{"compound": "barium strontium indium antimonide (BaSr2In2Sb4)", "space_group": "C2/m", "method": "r2SCAN+rVV10", "solar absorptance α_s (opaque) [%]": 57, "visible light transmission (VLT) through a 10 nm film [%]": 33, "spectral width of the hyperbolic regime [eV]": 0.00, "⟨ε_2^inter⟩ (800–2500 nm)": 11}
{"compound": "chromium manganese arsenide (CrMnAs)", "space_group": "P4/nmm", "method": "r²SCAN", "solar absorptance α_s (opaque) [%]": 53, "visible light transmission (VLT) through a 10 nm film [%]": 28, "⟨ε_2^inter⟩ (800–2500 nm)": 20}
{"compound": "silver copper selenide (AgCuSe4)", "space_group": "P2/c", "method": "r²SCAN", "solar absorptance α_s (opaque) [%]": 57, "visible light transmission (VLT) through a 10 nm film [%]": 39, "spectral width of the hyperbolic regime [eV]": 0.00, "⟨ε_2^inter⟩ (800–2500 nm)": 22}
{"compound": "calcium copper silicide (CaCuSi)", "space_group": "P-6m2", "method": "r²SCAN", "solar absorptance α_s (opaque) [%]": 40, "spectral width of the hyperbolic regime [eV]": 0.17, "⟨ε_2^inter⟩ (800–2500 nm)": 13}
{"compound": "lanthanum gold telluride (LaAuTe)", "space_group": "P4/nmm", "method": "r2SCAN+rVV10", "solar absorptance α_s (opaque) [%]": 57, "visible light transmission (VLT) through a 10 nm film [%]": 27, "spectral width of the hyperbolic regime [eV]": 0.00, "⟨ε_2^inter⟩ (800–2500 nm)": 6.6}
{"compound": "Ba2Ir2Sn", "space_group": "C2/c", "method": "r²SCAN", "solar absorptance α_s (opaque) [%]": 52, "visible light transmission (VLT) through a 10 nm film [%]": 26, "spectral width of the hyperbolic regime [eV]": 0.00, "⟨ε_2^inter⟩ (800–2500 nm)": 20}
{"compound": "Sc2La2Si2C", "space_group": "I4/mmm", "method": "r²SCAN", "solar absorptance α_s (opaque) [%]": 54, "visible light transmission (VLT) through a 10 nm film [%]": 35, "spectral width of the hyperbolic regime [eV]": 0.00, "⟨ε_2^inter⟩ (800–2500 nm)": 20}
{"compound": "NdPdScTe3", "space_group": "P21/m", "method": "r2SCAN+rVV10", "solar absorptance α_s (opaque) [%]": 60, "visible light transmission (VLT) through a 10 nm film [%]": 28, "spectral width of the hyperbolic regime [eV]": 0.00, "⟨ε_2^inter⟩ (800–2500 nm)": 4.9}
{"compound": "thallium gold tin telluride (TlAuSnTe2)", "space_group": "P2/c", "method": "r2SCAN+rVV10", "solar absorptance α_s (opaque) [%]": 53, "visible light transmission (VLT) through a 10 nm film [%]": 22, "spectral width of the hyperbolic regime [eV]": 0.00, "⟨ε_2^inter⟩ (800–2500 nm)": 14}
{"compound": "ZrCuRbTe2S", "space_group": "Cmcm", "method": "r2SCAN+rVV10", "solar absorptance α_s (opaque) [%]": 67, "visible light transmission (VLT) through a 10 nm film [%]": 35, "spectral width of the hyperbolic regime [eV]": 0.00, "⟨ε_2^inter⟩ (800–2500 nm)": 4.9}
{"compound": "strontium gold arsenide (Sr2AuAs2)", "space_group": "C2/m", "method": "r2SCAN+rVV10", "solar absorptance α_s (opaque) [%]": 62, "visible light transmission (VLT) through a 10 nm film [%]": 33, "spectral width of the hyperbolic regime [eV]": 0.00, "⟨ε_2^inter⟩ (800–2500 nm)": 4.5}
{"compound": "hafnium bismuth arsenide (Hf2BiAs)", "space_group": "R3m", "method": "r²SCAN", "solar absorptance α_s (opaque) [%]": 47, "visible light transmission (VLT) through a 10 nm film [%]": 21, "spectral width of the hyperbolic regime [eV]": 0.00, "⟨ε_2^inter⟩ (800–2500 nm)": 39}